Compound	Space group	Theory	RPA stabilisation of the most favourable antiparallel state with respect to the ferromagnet [meV per magnetic atom]
NbV3O8	Cm	derived from the RPA on the spins' coupling (on r2SCAN+U's orbitals)	8